InScN2 (space group R-3m) by r2SCAN+rVV10 -> unit cell volume (hexagonal axes) 143.0 Å³, number of formula units Z 3
Ir2TaScCa (space group I-4m2) by r²SCAN -> volume of the unit cell (10 atoms) 209.1 Å³
celestine (SrSO4) by r2SCAN+D3 -> conventional cell volume 303.4 Å³, number of formula units Z 4
KAgO2 (space group C2/c) by PET-OMat-S (machine-learned potential) -> volume of the unit cell 333.4 Å³, number of formula units Z 4
BeRuP (space group Pnma) by GGA-PBEsol -> unit-cell volume 134.0 Å³, number of atoms in the cell 12, volume per atom 11.17 Å³
La4Mg5Ge6 (space group Cmc21) by r²SCAN -> volume of the conventional unit cell (60 atoms) 1481 Å³
Mg6HfZr2In3 (space group C2/m) by SevenNet-0 (machine-learned potential) -> unit cell volume 520.2 Å³, number of formula units Z 2
Al5S8 (space group F-43m) by r²SCAN -> unit cell volume (Z = 4) 967.7 Å³
W3MoO12 (space group P4/mmm) by GGA-PBE -> conventional cell volume 221.5 Å³, number of atoms in the cell 16, volume per atom 13.84 Å³
Ru8Ta (space group I4/mmm) by PET-OMat-S (machine-learned potential) -> cell volume 257.4 Å³, number of atoms in the cell 18, volume per atom 14.30 Å³
URhSn5 (space group P4/mmm) by PET-OMat-S (machine-learned potential) -> volume of the conventional unit cell 166.9 Å³, number of formula units Z 1
gray antimony (Sb) by MS2 -> unit cell volume (hexagonal axes, 6 atoms) 176.0 Å³
CsSnSb (space group P3m1) by PBEsol+D3 -> conventional cell volume (3 atoms) 116.2 Å³
Ru4ThAs12 (space group Im-3) by r²SCAN -> unit cell volume (Z = 2) 620.8 Å³, volume per atom 18.26 Å³
In4PdGd (space group P21/m) by PBE+U -> unit cell volume (12 atoms) 286.0 Å³
Cu4NiCo (space group P4/mmm) by r2SCAN+rVV10 -> unit-cell volume (Z = 1) 66.17 Å³
Co2Ni3Cu (space group Cm) by MACE-MPA-0 (machine-learned potential) -> volume of the unit cell (12 atoms) 133.3 Å³
Ta2Hf3C3N2 (space group I4/mmm) by N12 -> unit cell volume (Z = 2) 222.8 Å³
ZnLiPd4Ca4 (space group C2/m) by HSE -> unit cell volume (Z = 2) 437.8 Å³
ordered Mg0.5Cd0.5GeO2 (space group P4mm) by r2SCAN+rVV10 -> volume of the unit cell (8 atoms) 105.7 Å³
PdPtSi2 (space group Pmc21) by PET-OMat-S (machine-learned potential) -> unit-cell volume 121.6 Å³, number of formula units Z 2
Cu6Sc2Ge (space group C2/m) by r²SCAN -> unit cell volume (Z = 2) 258.2 Å³
LuV10Mn2 (space group Cmcm) by GGA-PBE -> volume of the conventional unit cell 749.8 Å³, number of atoms in the cell 52, volume per atom 14.42 Å³
InGaN2 (space group P3m1) by MACE-MPA-0 (machine-learned potential) -> volume of the unit cell 222.3 Å³, number of formula units Z 4
Au7W (space group Fm-3m) by GGA-PBEsol -> conventional cell volume 538.7 Å³, number of atoms in the cell 32
CsPOBrCl3 (space group P1) by PET-OMAD-S (machine-learned potential) -> cell volume (Z = 1) 202.7 Å³
ZrTi3As2 (space group I4/mmm) by GGA-PBEsol -> conventional cell volume (24 atoms) 393.1 Å³
CoFeF4 (space group Pnc2) by r2SCAN+U -> unit-cell volume 142.7 Å³, number of atoms in the cell 12
Lu2S2BrI (space group Pmm2) by optB88-vdW -> unit cell volume 179.7 Å³, number of formula units Z 1
GaNiRhSc (space group F-43m) by PET-OMat-S (machine-learned potential) -> unit cell volume (Z = 4) 234.4 Å³
Ga3Ni2Co2Hf (space group P-4m2) by GGA-PBEsol -> volume of the conventional unit cell (Z = 1) 100.3 Å³
NbTiGe2Si2 (space group C2) by GGA-PBEsol -> cell volume 178.7 Å³, number of atoms in the cell 12